{"formula": "PtAu2Zn3", "sg": "P4/mmm", "xc": "DFT-r2SCAN", "mean Bader charge (Pt) [e]": -0.74, "mean Bader charge (Au) [e]": -0.56, "mean Bader charge (Zn) [e]": 0.62}
{"formula": "La2Rh4AuAs3", "sg": "P-4m2", "xc": "DFT-r2SCAN", "formation energy [eV/atom]": -0.92}
{"formula": "Ba2GeSe2S2", "sg": "P2_1/m", "xc": "r2SCAN+rVV10", "elastic constant (C44) [GPa]": 18.8, "elastic constant (C55) [GPa]": 23.0, "elastic constant (C66) [GPa]": 4.6, "elastic constant (C15) [GPa]": -17.5, "elastic constant (C25) [GPa]": 1.4, "elastic constant (C35) [GPa]": 2.0}
{"formula": "InPd4Ni", "sg": "C2/m", "xc": "DFT-r2SCAN", "shear modulus [GPa]": 46.3, "Young's modulus [GPa]": 127, "Poisson ratio": 0.37, "density [g/cm³]": 11, "hydrostatic bulk modulus [GPa]": 164, "universal anisotropy index": 1.8}
{"formula": "AgAsSe", "sg": "P2_1", "xc": "DFT-r2SCAN", "nearest neighbours (As–Se) [Å]": 2.42, "nearest neighbours (Ag–Se) [Å]": 2.57}
{"formula": "CsTeF5", "sg": "Pnma", "xc": "DFT-r2SCAN", "electron density of states mass [m_e]": 1.0, "effective density of conduction states at 300 K [per cm³]": 2.7e+19, "distance to the next conduction band [eV]": 0.54, "hole mass [m_e]": 16, "hole density of states mass [m_e]": 12, "effective density of valence states at 300 K [per cm³]": 1e+21}
{"formula": "4Hc-TaSe2", "xc": "r2SCAN+D3(BJ)", "computed band gap [eV]": 0.00, "lab value": "TaSe2 (phase not stated): band gap = 0 eV (a metal, no gap)"}
{"formula": "Ga2InN3", "sg": "Cmc2_1", "case": "(310) facet, InGa2N2 termination above N, from the bulk band edges", "xc": "DFT-HSE06", "surface electron affinity [eV]": 3.92}
{"formula": "HfSiS", "sg": "P4/nmm", "xc": "r2SCAN+rVV10", "density [g/cm³]": 8.01, "energy above competing phases [meV/atom]": -104, "cohesive energy [eV/atom]": 6.16, "states at Fermi level [per eV per atom]": 0.12}
{"formula": "BiNiMg", "sg": "P4/nmm", "xc": "DFT-r2SCAN", "electrons per atom (filled shells, Ni 3d)": 9.1, "band centre from the Fermi level (filled shells, Ni 3d) [eV]": -1.65, "electrons per atom (filled shells, Bi 6s)": 1.8, "band centre from the Fermi level (filled shells, Bi 6s) [eV]": -11.51, "electrons per atom (filled shells, Bi 6p)": 4.2, "band centre from the Fermi level (filled shells, Bi 6p) [eV]": -3.36}
{"formula": "Rb2AuCuSe2", "sg": "C2/m", "case": "-1% uniaxial strain along [100]", "xc": "DFT-r2SCAN", "longest distance from Au to its first shell of neighbours [Å]": 2.637, "mean transverse strain [%]": 0.319}
{"formula": "melt-quenched amorphous Si2N2O", "case": "nitrogen self-interstitial, avg. over sites", "xc": "DFT-r2SCAN", "remark": "the same calculation in HSE06 failed its lab check in oxides; a learned potential made the glass", "transition level above valence band (+1/0) [eV]": 0.53, "transition level above valence band (0/-1) [eV]": 0.82, "transition level above valence band (-1/-2) [eV]": 2.48, "transition level above valence band (+1/-1) [eV]": 0.68}